Computed values

formula; space group; system; method; remark; result
monoclinic GaCuMgCa; C2/m, monoclinic; -; r2SCAN; -; "width of the hyperbolic frequency range 0.00 eV; mean imaginary part of the interband dielectric function from 800 to 2500 nm 37"
cubic ZnBa₂SbO₆; Fm-3m, cubic; -; SevenNet-0 (machine-learned potential); -; "G_VRH 30.81 GPa; polycrystalline Young's modulus (Hill) 83.98 GPa; elastic modulus C11 116.6 GPa; elastic modulus C12 94.74 GPa; elastic modulus C44 59.75 GPa; Poisson's ratio (Voigt–Reuss–Hill average) 0.363"
hexagonal Cu₁₀Ge₃; P6₃, hexagonal; -; r2SCAN; -; formation enthalpy 0.0 eV/atom
rhombohedral Er₆CsCI₁₂; R-3, rhombohedral; -; r2SCAN+rVV10; -; "I c-axis RMS displacement at 298 K 0.129 Å; u_rms of I perpendicular to c at 298 K 0.130 Å"
cubic ordered Ga₀.₈₇₅Al₀.₁₂₅Sb; F-43m, cubic; -; strained cells' levels (r2SCAN, without spin-orbit coupling); -; valence-band deformation potential 2.2 eV
TaCoRhGa; F-43m; -; r2SCAN; -; "Re(ε) at 633 nm 23; imaginary dielectric function ε2(633 nm) 17"
monoclinic AlInLi₂SeS₃; Cm, monoclinic; -; HSE06; -; formation enthalpy -1.2 eV/atom
La2MgMoO6; P-1; -; r2SCAN+U; -; "single-crystal elastic constant C11 230 GPa; single-crystal elastic constant C12 106 GPa; single-crystal elastic constant C13 113 GPa; single-crystal elastic constant C22 239 GPa; single-crystal elastic constant C23 112 GPa; single-crystal elastic constant C33 268 GPa"
tetragonal Al₃Ru₄Ti; I4/mmm, tetragonal; -; PBEsol; -; bulk modulus K 224 GPa
P-6m2 InSe(0001) on Pnma LaAsTe(100); -; -; r2SCAN+rVV10; -; "work of interfacial separation 0.493 J m⁻²; d_min (film–substrate) 3.21 Å"
orthorhombic Tl₃Br₂Cl; Immm, orthorhombic; -; HSE06; -; calculated band gap 2.8 eV
NaC2O2; P21/c; at 300 K; r2SCAN; -; "lattice thermal conductivity 1.4 W/m·K; isotopically pure lattice thermal conductivity 1.4 W/m·K; phonon thermal conductivity for a grain size of 100 nm 1.2 W/m·K; phononic thermal diffusivity 0.65 mm²/s; volumetric heat capacity at constant volume 2.11 MJ/(m³ K)"
Pm-3m SrTiO₃(100)/P-43m Cu₃VSe₄(100) junction; -; -; r2SCAN+rVV10 with HSE06 band edges; -; "valence band discontinuity ΔEv (positive if higher in SrTiO₃) -0.529 eV; conduction band discontinuity ΔEc (positive if higher in SrTiO₃) 1.11 eV"
orthorhombic HgTlCl₃; Pnma, orthorhombic; -; r2SCAN+rVV10; -; "Cl rms displacement from equilibrium along a, ⟨u_a²⟩^(1/2), at 298 K 0.169 Å; RMS atomic displacement (Cl, b axis, 298 K) 0.167 Å; Cl c-axis RMS displacement at 298 K 0.149 Å"
MgSnZn2O4; Pmm2; neutral Sn vacancy, 32-atom cell; HSE06+D3(BJ); doubtful; total spin magnetic moment of the cell 1.997 μB
KCuSe; Cmcm; -; HSE06; -; calculated band gap 2.5 eV
monoclinic C₈H₁₀K₂N₂Zn; C2/c, monoclinic; -; r2SCAN+rVV10; -; "energy above the ground-state hull 384 meV/atom; cohesive energy (E_coh) 4.16 eV/atom; mass density 1.54 g cm⁻³"
cubic Cr₃S₄; Fd-3m, cubic; -; r2SCAN; -; "unscreened Drude plasma frequency ħω_p 1.91 eV; lowest bulk plasmon energy 20.43 eV; solar energy absorption of an opaque layer 68 %; light transmittance τv of a 10 nm layer 52 %; mean imaginary part of the interband dielectric function from 800 to 2500 nm 4.5"
tetragonal Sn₂Ba₅Sb; I4/mcm, tetragonal; -; r2SCAN; -; "Bader partial charge averaged over Ba sites 1.12 e; Bader partial charge averaged over Sn sites -1.70 e; Bader partial charge averaged over Sb sites -2.00 e"
hexagonal Ti₃GeN₂; P6₃/mmc, hexagonal; -; r2SCAN; -; "imaginary part of the dielectric constant due to interband transitions at 0.5 eV 67; imaginary part of the dielectric constant due to interband transitions at 0.75 eV 61; imaginary part of the dielectric constant due to interband transitions at 1 eV 52; imaginary part of the dielectric constant due to interband transitions at 1.25 eV 60; imaginary part of the dielectric constant due to interband transitions at 1.5 eV 50; imaginary part of the dielectric constant due to interband transitions at 2 eV 18"
orthorhombic Th₂O₉P₂; Cmce, orthorhombic; H at an interstitial site (Hᵢ), under the most favorable growth conditions for the defect; r2SCAN with HSE06 band edges; -; midgap formation energy 0.75 eV
LiYCoF6; P42nm; -; HSE06; -; calculated band gap 5.2 eV
orthorhombic IrMgLa; Pnma, orthorhombic; -; r2SCAN; -; "single-crystal elastic constant C44 33.9 GPa; single-crystal elastic constant C55 27.8 GPa; single-crystal elastic constant C66 31.5 GPa"
AgHg7In32Se24; P1; (001) surface; r2SCAN+rVV10; -; γ_surf 0.4 J m⁻²
monoclinic TcBaTl₂Br₈; P2/m, monoclinic; -; r2SCAN+rVV10; -; "energy above the ground-state hull 116 meV/atom; cohesive energy (E_coh) 3.25 eV/atom; mass density 5.12 g cm⁻³; SOC-corrected formation energy -1.105 eV/atom"
tetragonal Au₂RuCo; I-4m2, tetragonal; constrained to the RuRhAu₂ lattice; LDA; -; "DOS near EF (about ±0.2 eV) 1.132 states/eV per atom; average vF 2.409 10⁵ m/s; spin polarisation in the vicinity of the Fermi level -25.65 %; maximum spin magnetic moment on a single atom 1.743 μB"
triclinic AlCu₅Pd₄; P-1, triclinic; -; r2SCAN; metallic, and in good metals electrons carry most of the heat; "B/G ratio 3.14; vl 4.99 km/s; transverse sound velocity 2.36 km/s; mean acoustic wave velocity 2.65 km/s; characteristic Debye temperature Θ 336 K; minimum lattice thermal conductivity κ_min 0.97 W/m·K"
(11-1)-oriented triclinic TcAs₄ surface; P-1, triclinic; -; r2SCAN; -; γ_surf 0.8 J m⁻²
orthorhombic Zn₃NiSr₂; Pmm2, orthorhombic; -; r2SCAN; -; "Bader partial charge averaged over Sr sites 1.33 e; Bader partial charge averaged over Ni sites -0.88 e; Bader partial charge averaged over Zn sites -0.60 e"
monoclinic CuAgO₂; P2₁/c, monoclinic; shear strain of +5.4% between the [100] and [010] directions; PBEsol+DMFT; -; calculated band gap 0.0 eV
tetragonal CrAlNiO₄; P4₁22, tetragonal; -; r2SCAN+U; -; "shear modulus μ 103 GPa; modulus of elasticity 268 GPa; Poisson's ratio (μ) 0.30; mass density 4.92 g cm⁻³; incompressibility K 221 GPa; universal elastic anisotropy index 0.05"
wurtzite AlN; P6₃mc, hexagonal; Co at an interstitial site (Coᵢ); DD-RSH-CAM; further charges may be stable; "(2+/1+) double donor level above the valence band 2.88 eV; (2+/1+) double donor level below the conduction band 3.59 eV; (1+/2-) transition level above the valence band 6.31 eV; (1+/2-) transition level below the conduction band 0.16 eV"